tetragonal Au3Sc2Ca (P4/mmm) was studied in r²SCAN, where its states at the Fermi level per eV per atom of its element (Ca 3d) equals 0.44, its states at the Fermi level per eV per atom of its element (Sc 3d) equals 0.81 and its states at the Fermi level per eV per atom of its element (Au 5d) equals 0.076.
Measurements on PdTe2 (P-3m1) find a density of 8.29 g/cm³ (CdI2 type, polycrystal). Within r²SCAN, PdTe2 (P-3m1) is found to have a density of 7.99 g/cm³, an energy above competing phases of -54 meV/atom, a cohesive energy of 3.21 eV/atom and a states at Fermi level of 0.47 per eV per atom.
Within r²SCAN, orthorhombic AgP2O6 (Cmcm) is found to have an elastic constant (C11) of 178 GPa, an elastic constant (C12) of 90.0 GPa, an elastic constant (C13) of 17.4 GPa, an elastic constant (C22) of 128 GPa, an elastic constant (C23) of 35.8 GPa and an elastic constant (C33) of 206 GPa.
orthorhombic AuNa3O2 (Ibam) was studied in r²SCAN, where its distance to the next valence band equals 0.83 eV.
Within HSE06 + spin-orbit coupling, conduction electrons in orthorhombic PtLi2H2 (Immm) is found to have a Seebeck coefficient at 300 K (doping 1e+18 per cm³) of 5 μV/K, a Seebeck coefficient at 300 K (doping 1e+19 per cm³) of 6 μV/K, a Seebeck coefficient at 300 K (doping 1e+20 per cm³) of 6 μV/K and a Seebeck coefficient at 300 K (doping 1e+21 per cm³) of 11 μV/K.
triclinic AuCu2Tl2Br6 (P-1) was studied in HSE06, where its sizes of the largest moments within atomic spheres (Au) equals 0.31 μB.
orthorhombic SrScO4B (Pnma) was studied in r²SCAN, where its rms displacement at 298 K (Sr, a) equals 0.073 Å, its rms displacement at 298 K (Sr, b) equals 0.081 Å, its rms displacement at 298 K (Sr, c) equals 0.081 Å, its rms displacement at 298 K (Sc, a) equals 0.069 Å, its rms displacement at 298 K (Sc, b) equals 0.075 Å and its rms displacement at 298 K (Sc, c) equals 0.076 Å.
trigonal USrLiBr6 (P-31c) was studied in r²SCAN+U shifted to the HSE06 gap, where its refractive index at long wavelengths equals 1.81, its electronic permittivity equals 3.29, its refractive index at 589 nm equals 1.86, its birefringence at long wavelengths equals 0.017, its birefringence at 589 nm equals 0.018 and its Abbe number equals 21.
As measured, unstrained AlCuSe2 (I-42d) has a band gap of 2.67 eV (direct). chalcopyrite AlCuSe2 (-2% (100) biaxial strain) was studied in SCAN+rVV10, where its calculated band gap equals 1.5 eV.
orthorhombic AuBi3Se2 (Cmmm) was studied in r²SCAN+rVV10, where its barrier to sliding equals 2.69 meV/Å².
monoclinic PuYLi2Te4 (P2/m) was studied in r²SCAN+rVV10, where its calculated band gap equals 0.7 eV.
Conduction electrons in monoclinic Al2Se3 (Cc) was studied in HSE06 + spin-orbit coupling, where its Seebeck coefficient at 300 K (doping 1e+18 per cm³) equals -307 μV/K, its Seebeck coefficient at 300 K (doping 1e+19 per cm³) equals -132 μV/K, its Seebeck coefficient at 300 K (doping 1e+20 per cm³) equals -89 μV/K and its Seebeck coefficient at 300 K (doping 1e+21 per cm³) equals -44 μV/K.
In the lab, Pb4FeSb6S14 (P21/c) shows a density of 5.63 g/cm³ (jamesonite, specific gravity). Pb4FeSb6S14 (P21/c) was studied in r²SCAN, where its energy above hull equals 14 meV/atom, its cohesive energy equals 3.34 eV/atom, its density equals 5.48 g/cm³ and its formation energy with spin-orbit coupling equals -0.394 eV/atom.
hexagonal ordered Ba0.5Ca0.5Ag2 (P6/mmm) was studied in r²SCAN, where its plasma energy (a) equals 4.8 eV and its plasma energy (c) equals 3.1 eV.
monoclinic AlPd8V2 (C2/m) was studied in r²SCAN, where its elastic constant (C44) equals 91.6 GPa, its elastic constant (C55) equals 37.2 GPa, its elastic constant (C66) equals 86.8 GPa, its elastic constant (C15) equals -17.4 GPa, its elastic constant (C25) equals -3.9 GPa and its elastic constant (C35) equals 13.3 GPa.
Within HSE06+D3, tetragonal CBr4 (I-42m) is found to have a calculated band gap of 4.3 eV.
hexagonal AlTa3C2 (P6_3/mmc) was studied in r²SCAN (remark: without LO-TO splitting), where its top optical phonon equals 697 cm⁻¹.
Within r²SCAN+rVV10, orthorhombic PdSiTe4 (Cmc2_1) is found to have an energy of formation of -0.1 eV per atom.
Holes in BaSbSe2F (P-1) was studied in HSE06 + spin-orbit coupling, where its Seebeck coefficient at 600 K (doping 1e+18 per cm³) equals 741 μV/K, its Seebeck coefficient at 600 K (doping 1e+19 per cm³) equals 543 μV/K, its Seebeck coefficient at 600 K (doping 1e+20 per cm³) equals 344 μV/K and its Seebeck coefficient at 600 K (doping 1e+21 per cm³) equals 146 μV/K.
triclinic C14H14Br2N6O (P-1) was studied in r²SCAN+rVV10, where its distance to the next valence band equals 0.00 eV.
amorphous Ge49Te29Se22 was studied in r²SCAN+rVV10 (remark: a learned potential made the glass), where its density equals 5.22 g/cm³.
Within r²SCAN, a (111)-oriented surface of monoclinic Al5Ni3Be4O16 (C2/m) is found to have a surface ionization energy of 5.9 eV.
A (10-10)-oriented surface of trigonal Sn2AuPd3La2 (P3m1) (top layer a half-occupied layer of Sn, then LaPd2 and, on the other side, top layer a half-occupied layer of Sn, then LaPdAu) was studied in r²SCAN, where its mean surface energy equals 1.15 J/m² and its mean tensile surface stress averaged over directions equals 1.4 N/m.
monoclinic CaSr2Ba3O6 (C2/m) was studied in r²SCAN, where its electron density of states mass equals 1.3 m_e, its effective density of conduction states at 300 K equals 3.5e+19 per cm³, its distance to the next conduction band equals 0.81 eV, its hole mass equals 2.1 m_e, its hole density of states mass equals 6.8 m_e and its effective density of valence states at 300 K equals 4.5e+20 per cm³.
monoclinic CuCsPo (C2/m) was studied in r²SCAN shifted to the HSE06 gap + spin-orbit coupling, where its calculated onset above band gap equals 0.01 eV, its onset of direct absorption at 10 per μm equals 2.11 eV, its direct absorption at 589 nm equals 10 per μm and its efficiency of an ideal solar cell 0.5 μm thick by direct absorption equals 22.0 %.
Ti3PdO (I4/mcm) was studied in r²SCAN, where its absorption of a small sphere in water (400 to 700 nm) equals 15 μm²/μm³ and its absorption of a small sphere in water (700 to 1350 nm) equals 5.0 μm²/μm³.
Within r²SCAN, trigonal W3Nb2Ta4 (P-3m1) is found to have a reflectance (450 nm) of 51 %, a reflectance (550 nm) of 53 %, a reflectance (633 nm) of 53 % and a reflectance (650 nm) of 53 %.
Within r²SCAN+rVV10 shifted to the HSE06 gap, monoclinic LaAs3S6 (P2_1/m) is found to have a refractive index at long wavelengths of 3.09, an electronic permittivity of 9.56, a refractive index at 589 nm of 3.64, a birefringence at long wavelengths of 0.539, a birefringence at 589 nm of 1.054 and an onset of direct absorption at 1 per μm of 1.68 eV.
Within r²SCAN, monoclinic ZnH2Se2O8 (P2_1/c) is found to have a mean phonon frequency (Zn) of 162 cm-1, a mean phonon frequency (H) of 1595 cm-1, a mean phonon frequency (Se) of 331 cm-1 and a mean phonon frequency (O) of 448 cm-1.
Within r²SCAN + spin-orbit coupling, electrons in Ca4YO(BO3)3 (Cm) is found to have a Seebeck coefficient at 900 K (doping 1e+18 per cm³) of -621 μV/K, a Seebeck coefficient at 900 K (doping 1e+19 per cm³) of -424 μV/K, a Seebeck coefficient at 900 K (doping 1e+20 per cm³) of -235 μV/K and a Seebeck coefficient at 900 K (doping 1e+21 per cm³) of -79 μV/K.
Conduction electrons in orthorhombic ZrY2O5 (Pnma) was studied in r²SCAN + spin-orbit coupling, where its highest power factor over relaxation time (300 K) equals 3.7 ×10¹⁰ W/(m K² s), its highest power factor over relaxation time (600 K) equals 11 ×10¹⁰ W/(m K² s) and its highest power factor over relaxation time (900 K) equals 19 ×10¹⁰ W/(m K² s).
Within r²SCAN, triclinic LiPuO6P (P-1) is found to have a volume of 13 Å³ per atom.